Simulation summary

Q: What does HSE06 hybrid DFT give for the Cr-W-Cu compound CrWCu8 (space group No. 10)?
A: The volume of the unit cell (Z = 1) is 124.2 Å³.

Q: What does DFT-LDA give for C2H12B2N2 (space group No. 14)?
A: The unit cell volume (Z = 2) is 236.1 Å³.

Q: What does r2SCAN+rVV10 give for PbAu2S2 (space group P41212)?
A: The volume of the conventional unit cell is 476.8 Å³ and the number of formula units Z is 4.

Task: estimate the MS-B86bl result for LiLa2AuO2Te2 (space group No. 115).
Answer: cell volume V 173.6 Å³ and number of atoms in the cell 8

Task: estimate the HSE06 hybrid DFT result for MnNiO2 (manganese nickel oxide) (space group No. 65) (remark: doubtful).
Answer: cell volume V 161.1 Å³, number of formula units Z 4 and volume per atom 10.07 Å³

Task: estimate the PET-MAD-S 1.6 (machine-learned potential) result for Cu3NF3 (space group No. 221).
Answer: cell volume 72.17 Å³ and number of formula units Z 1

Q: What does DFT (PBEsol) give for the Mg-Hf-Zn-Cd compound MgHfZnCd (space group No. 139)?
A: The unit cell volume is 598.6 Å³ and the number of atoms in the cell is 32.

Task: estimate the PET-MAD-S 1.6 (machine-learned potential) result for the Ta-V-Sn compound TaVSn2 (space group No. 44).
Answer: unit cell volume 515.2 Å³ and number of atoms in the cell 24

Task: estimate the r2SCAN meta-GGA result for the Ti-Pt compound TiPt4 (space group No. 74).
Answer: cell volume V (Z = 4) 308.9 Å³ and volume per atom 15.45 Å³

Task: estimate the r2SCAN meta-GGA result for K4SrCd3Bi4 (space group I-42m).
Answer: volume of the unit cell 877.0 Å³, number of atoms in the cell 24 and volume per atom 36.54 Å³

Task: estimate the r2SCAN meta-GGA result for Ni2NbGe (nickel niobium germanide) (space group No. 225).
Answer: unit-cell volume 209.4 Å³ and number of atoms in the cell 16

Q: What does r2SCAN+rVV10 give for the Li-Hg compound Li5Hg3 (space group No. 166)?
A: The volume of the conventional unit cell (hexagonal axes, 24 atoms) is 407.3 Å³.

Q: What does DFT (PBEsol) give for RuPd3Ni2Si3 (ruthenium palladium nickel silicide) (space group No. 38)?
A: The unit cell volume is 230.6 Å³ and the number of atoms in the cell is 18.

Task: estimate the r2SCAN+rVV10 result for BaZrTe3 (space group Pnma).
Answer: cell volume (Z = 4) 670.4 Å³

Q: What does r2SCAN meta-GGA give for Sc8WN10 (scandium tungsten nitride) (space group No. 12)?
A: The unit-cell volume (Z = 2) is 441.6 Å³.

Task: estimate the HSE06 hybrid DFT result for the Co-In compound Co2In3 (space group No. 164) (remark: doubtful).
Answer: cell volume V (5 atoms) 99.76 Å³ and volume per atom 19.95 Å³

Task: estimate the r2SCAN meta-GGA result for the Ti-Al-Ru compound Ti2Al3Ru3 (space group No. 166).
Answer: unit cell volume (hexagonal axes, 48 atoms) 705.1 Å³ and volume per atom 14.69 Å³

Task: estimate the DFT (PBE) result for the Sc-Cu-Sn compound ScCuSn (space group No. 186).
Answer: unit cell volume (Z = 2) 116.4 Å³

Q: What does r2SCAN+rVV10 give for C16H22F4I2N2 (space group No. 2)?
A: The volume of the conventional unit cell is 443.9 Å³, the number of atoms in the cell is 46 and the volume per atom is 9.650 Å³.

Q: What does r2SCAN+rVV10 give for the K-Al-Bi compound K3AlBi2 (space group No. 72)?
A: The unit cell volume is 937.9 Å³ and the number of atoms in the cell is 24.

Q: What does r2SCAN+rVV10 give for Al2O3 (aluminum oxide) (space group No. 60)?
A: The unit cell volume (20 atoms) is 165.6 Å³.

Task: estimate the r2SCAN meta-GGA result for ZnCd3S2Se2 (space group No. 8).
Answer: unit-cell volume 407.7 Å³ and number of atoms in the cell 16

Q: What does r2SCAN meta-GGA give for Cu2HfSe2S (space group No. 11)?
A: The unit-cell volume (Z = 2) is 241.1 Å³.

Task: estimate the r2SCAN meta-GGA result for Ge7C (space group No. 6).
Answer: conventional cell volume 158.4 Å³ and number of formula units Z 1